{"formula": "orthorhombic BeZnTe₂ (beryllium zinc telluride)", "sg": "Pmc2₁", "case": "Zn(Te)⁰ (site 1 of 2), 32 atoms/cell", "xc": "optB88-vdW+U", "total spin magnetic moment of the cell [Bohr magnetons]": 1.998}